cubic RuAgZnSn [F-43m]
functional: optB88-vdW
unit cell volume: 268.2 Å³
number of formula units Z: 4

monoclinic Fe3Ni2 [C2/m]
functional: PBEsol
unit-cell volume (10 atoms): 108.9 Å³
volume per atom: 10.89 Å³

monoclinic TiSiO4 [P2/c]
functional: SevenNet-0+D3(BJ) (machine-learned potential)
cell volume V (12 atoms): 120.1 Å³

Cd4Zn2Se5Te [P3m1]
functional: PBEsol
volume of the unit cell: 326.3 Å³
number of formula units Z: 1
volume per atom: 27.19 Å³

PdV4O9 [P4/n]
functional: r2SCAN+U
unit cell volume (28 atoms): 328.7 Å³

tetragonal Ti2Fe2CoIrIn2 [P-4m2]
functional: SevenNet-0 (machine-learned potential)
cell volume V: 117.9 Å³
number of atoms in the cell: 8

tetragonal BiNi9TeS8 [P4/mmm]
functional: r2SCAN
unit cell volume: 286.5 Å³
number of formula units Z: 1

tetragonal Mg8HfZr3Pb4 [I4/mmm]
functional: PBEsol
cell volume: 689.3 Å³
number of atoms in the cell: 32

monoclinic Li3MgRu4Zn4 [Cm]
functional: PET-OMat-S (machine-learned potential)
unit-cell volume: 332.1 Å³
number of formula units Z: 2

monoclinic TlAg2CrCl8 [P2/m]
functional: r2SCAN+U+rVV10
volume of the conventional unit cell (Z = 1): 282.1 Å³
volume per atom: 23.51 Å³

LuGa [Cmcm]
functional: r2SCAN
unit cell volume: 175.8 Å³
number of formula units Z: 4

orthorhombic CdZn3TeSSe2 [Amm2]
functional: MACE-MPA-0 (machine-learned potential)
volume of the conventional unit cell (16 atoms): 413.8 Å³

cubic CsTlI3 [Fm-3m]
functional: PET-OMat-S (machine-learned potential)
unit cell volume: 1980 Å³
number of formula units Z: 8

tetragonal YC [I-42d]
functional: r2SCAN+rVV10
volume of the conventional unit cell: 512.0 Å³
number of atoms in the cell: 32

trigonal TbHoCF2 [P3m1]
functional: r2SCAN
unit cell volume (Z = 1): 72.90 Å³

monoclinic GaAlAs2 [Cm]
functional: LDA
volume of the conventional unit cell: 178.8 Å³
number of formula units Z: 2
volume per atom: 22.35 Å³